[r²SCAN] ordered Hf₀.₅Zr₀.₅O₂ in Pc, monoclinic, complex of a gallium-for-hafnium substitution and a tantalum-for-hafnium substitution (GaHf–TaHf), ordered arrangement of the alloy atoms: metastable transition level above valence band (-2/-3) = 4.50 eV
[r²SCAN] beta-Ga2O3 in C2/m, C on O's site next to Li on Ga's site: metastable transition level above valence band (+3/+2) = 1.35 eV, metastable transition level above valence band (+2/+1) = 2.68 eV
[HSE] zinc-blende AlAs in F-43m, Si on Al's site next to Si on Al's site: metastable transition level above valence band (+2/+1) = 1.74 eV, metastable transition level below conduction band (+2/+1) = 0.35 eV, metastable transition level above valence band (+1/0) = 1.65 eV, metastable transition level below conduction band (+1/0) = 0.45 eV
[HSE] HfSiO4 in I41/amd, vacancy of Hf next to a vacancy of O: metastable transition level above valence band (+1/0) = 1.12 eV, metastable transition level below conduction band (+1/0) = 6.12 eV, metastable transition level above valence band (0/-1) = 1.87 eV, metastable transition level below conduction band (0/-1) = 5.37 eV, metastable transition level above valence band (-1/-2) = 1.57 eV, metastable transition level below conduction band (-1/-2) = 5.68 eV
[r²SCAN] cassiterite (SnO₂), complex of an aluminum-for-tin substitution and a nitrogen-for-oxygen substitution (AlSn–NO) (remark: the host may rearrange around Al_Sn–N_O(0)): metastable transition level above valence band (+1/0) = 0.81 eV, metastable transition level above valence band (0/-1) = 0.35 eV
[HSE] cubic GaAs, complex of an oxygen-for-arsenic substitution and a tin-for-gallium substitution (OAs–SnGa): metastable transition level above valence band (+2/+1) = 0.27 eV, metastable transition level below conduction band (+2/+1) = 1.08 eV, metastable transition level above valence band (+1/0) = 0.16 eV, metastable transition level below conduction band (+1/0) = 1.19 eV
[r²SCAN] baddeleyite-type HfO₂, complex of a calcium-for-hafnium substitution and a strontium-for-hafnium substitution (CaHf–SrHf): metastable transition level above valence band (-3/-4) = 1.28 eV
[HSE] sinoite (Si₂N₂O), complex of a fluorine-for-oxygen substitution and a nitrogen-on-oxygen antisite (FO–NO): metastable transition level above valence band (0/-1) = 5.21 eV, metastable transition level below conduction band (0/-1) = 1.40 eV
[HSE] monoclinic ZrO₂, complex of a chlorine-for-oxygen substitution and fluorine at an interstitial site (Cl_O–Fᵢ): metastable transition level above valence band (+2/+1) = 1.85 eV, metastable transition level below conduction band (+2/+1) = 3.36 eV, metastable transition level above valence band (+1/0) = 1.08 eV, metastable transition level below conduction band (+1/0) = 4.13 eV
[HSE] alpha-quartz SiO₂, complex of a sulfur-for-oxygen substitution and a vacancy on the oxygen sublattice (SO–VO): metastable transition level above valence band (+1/0) = 1.71 eV, metastable transition level below conduction band (+1/0) = 6.07 eV
[HSE] alpha-Al₂O₃, complex of an yttrium-for-aluminum substitution and a vacancy on the aluminum sublattice (YAl–VAl) (remark: Y_Al–v_Al can rearrange into a lower defect): metastable transition level above valence band (-1/-2) = 1.99 eV, metastable transition level below conduction band (-1/-2) = 6.12 eV, metastable transition level above valence band (-2/-3) = 1.95 eV, metastable transition level below conduction band (-2/-3) = 6.15 eV
[HSE] InGaZnO4 in P2/m, N on O's site next to a vacancy of In, an ordered alloy: metastable transition level above valence band (0/-1) = 2.74 eV, metastable transition level below conduction band (0/-1) = 0.25 eV, metastable transition level above valence band (-1/-2) = 2.84 eV, metastable transition level below conduction band (-1/-2) = 0.14 eV, metastable transition level above valence band (-2/-3) = 2.00 eV, metastable transition level below conduction band (-2/-3) = 0.98 eV
[r²SCAN] sphalerite ZnSe, complex of a chlorine-for-selenium substitution and hydrogen at an interstitial site (Cl_Se–Hᵢ) (remark: Cl_Se–H_i(+2) is lower with its parts further apart): metastable transition level above valence band (+2/+1) = 1.19 eV
[r²SCAN] rhombohedral LaAlO₃ in R3̄c, rhombohedral, complex of a nitrogen-for-oxygen substitution and a silicon-for-aluminum substitution (NO–SiAl): metastable transition level above valence band (+4/+3) = 0.49 eV, metastable transition level above valence band (+3/+2) = 0.09 eV, metastable transition level above valence band (+2/+1) = 0.43 eV
[HSE] cubic Sc₂O₃ in Ia3̄, cubic, complex of a fluorine-for-oxygen substitution and a vacancy on the scandium sublattice (FO–VSc): metastable transition level above valence band (0/-1) = 1.60 eV, metastable transition level below conduction band (0/-1) = 4.09 eV, metastable transition level above valence band (-1/-2) = 1.37 eV, metastable transition level below conduction band (-1/-2) = 4.33 eV
[PBE0] wurtzite AlN in P6₃mc, hexagonal, complex of a carbon-for-nitrogen substitution and a scandium-for-aluminum substitution (CN–ScAl): metastable transition level above valence band (+1/0) = 0.87 eV
[HSE] bixbyite Y₂O₃, complex of a silicon-for-yttrium substitution and a silicon-for-yttrium substitution (SiY–SiY): metastable transition level above valence band (+2/+1) = 4.71 eV, metastable transition level below conduction band (+2/+1) = 0.95 eV